First-principles data

compound & space group & functional & result \\
\hline
La$_2$Ni$_2$Sn & #71 & HISS+SOC & unit-cell volume (Z = 2) 221.1 Å³ \\
InGa2BP4 & Cm & PET-OMat-S (machine-learned potential) & unit-cell volume 312.8 Å³; number of formula units Z 2 \\
RhPtAl$_2$ & #225 & PBEsol & unit-cell volume 219.6 Å³; number of atoms in the cell 16 \\
C$_4$H$_6$BCrF$_5$N$_2$ & #15 & r2SCAN+rVV10 & unit-cell volume 814.7 Å³; number of formula units Z 4; volume per atom 10.72 Å³ \\